Calculated properties

- PbHf$_{2}$O$_{5}$ [Amm2]: HSE06 total spin moment 0.00 μB/formula unit
- TlMnFeF$_{6}$ [C2/c]: r²SCAN total spin moment 0.00 μB/formula unit
- RbTcO4 [Pbcn]: r²SCAN+rVV10 total spin moment 0.00 μB/formula unit
- rhombohedral Sb2Te3 [R-3m]: r²SCAN+D4 net magnetic moment 0.00 μB per formula unit
- LuSeCl [Pmmn]: r²SCAN+rVV10 magnetic moment 0.00 μB/formula unit
- Ta$_{2}$VO$_{6}$ [C2/m]: Hartree-Fock (remark: other calculations of this phase find no net moment) net moment per formula unit 3.00 μB
- cubic SrRuO$_{3}$ [Pm-3m]: PW91 (remark: not the ground state) net magnetic moment 1.89 μB per formula unit
- La$_{2}$Cr$_{4}$Si$_{3}$GeC$_{2}$ [I4mm]: r²SCAN (remark: another spin order may be lower) net moment per formula unit 5.21 μB
- MgSnN$_{2}$ [P-4m2]: HSE06 total spin moment 0.00 μB/formula unit
- NiGe$_{2}$ [P4/mbm]: r²SCAN magnetic moment 0.00 μB/formula unit
- Y$_{2}$FeAl$_{6}$ [Fm-3m]: PBEsol (remark: doubtful) net moment 0.36 μB/formula unit
- La$_{5}$MgIr$_{3}$O$_{16}$ [P-1]: r²SCAN total magnetic moment 0.00 μB/formula unit
- PbPtO2 [Cmcm]: r²SCAN magnetic moment per formula unit 0.00 μB
- Fe$_{3}$Al$_{2}$CO$_{2}$ [P-3m1]: r²SCAN (remark: the magnetic order is undecided) net moment 8.79 μB/formula unit
- Ga7AlP8 [F-43m]: r²SCAN+rVV10 total magnetic moment per formula unit 0.00 μB
- Cs$_{7}$Fe$_{2}$F$_{11}$ [Cmmm]: r²SCAN+U total spin moment per formula unit 0.00 μB
- Li2PdO2 [Immm]: HSE06 magnetic moment 0.00 μB per formula unit
- Au$_{3}$InBi$_{2}$ [P3m1]: r²SCAN net magnetic moment 0.00 μB per formula unit
- Li$_{2}$MnFeO$_{4}$ [P2]: optB88-vdW total spin moment 0.00 μB per formula unit
- Zr$_{4}$Ti$_{3}$W$_{5}$ [Amm2]: PBE magnetic moment 0.00 μB/formula unit
- Ca$_{3}$Ni$_{2}$O$_{5}$ [Immm]: HSE06 total spin moment 0.00 μB per formula unit
- TlLa$_{2}$IO$_{8}$ [C2/m]: r²SCAN net moment per formula unit 0.00 μB
- Ba2SnRuO6 [Fm-3m]: LDA (VWN) (remark: other calculations of this phase find no net moment) total spin moment per formula unit 2.07 μB
- NaFeN [P42/mmc]: r²SCAN net magnetic moment 0.00 μB/formula unit